Computed values

[PET-MAD-S 1.6 (machine-learned potential)] BaAl2S4 (P4/nbm): volume of the unit cell = 361.2 Å³, number of formula units Z = 2, volume per atom = 25.80 Å³
[PET-OMAD-S (machine-learned potential)] Sr₃Ga₂As₄ (C2/m): volume of the unit cell = 460.9 Å³, number of formula units Z = 2, volume per atom = 25.61 Å³
[GGA-PBE] TlCrTe₂ (P4/mmm): volume of the unit cell = 112.1 Å³, number of formula units Z = 1, volume per atom = 28.02 Å³
[HSE] CaSnS₂ (P4/mmm): volume of the unit cell = 95.57 Å³, number of formula units Z = 1
[WC] Ti₂CoAl₃ (P4mm): volume of the unit cell (Z = 1) = 87.40 Å³, volume per atom = 14.57 Å³
[rev-vdW-DF2] HfTi₂Zn (P4/mmm): volume of the unit cell (Z = 1) = 70.47 Å³
[r2SCAN+rVV10] KLiWS₄ (P2₁/m): volume of the unit cell (Z = 2) = 353.9 Å³, volume per atom = 25.28 Å³
[PET-OMat-S (machine-learned potential)] MnFe2Al (I4/mmm): volume of the unit cell = 91.73 Å³, number of formula units Z = 2, volume per atom = 11.47 Å³
[r²SCAN] Sr₄In₃Ge₄ (C2/m): volume of the unit cell (Z = 2) = 600.8 Å³, volume per atom = 27.31 Å³
[GGA-PBEsol] La3Mg (Pm-3m): volume of the unit cell (Z = 1) = 126.8 Å³, volume per atom = 31.71 Å³
[GGA-PBEsol] LaTiAs₂ (R3̄m): volume of the unit cell (hexagonal axes, Z = 3) = 261.5 Å³, volume per atom = 21.79 Å³
[PET-OMAD-S (machine-learned potential)] Zr2N2Te (P-3m1): volume of the unit cell (5 atoms) = 82.01 Å³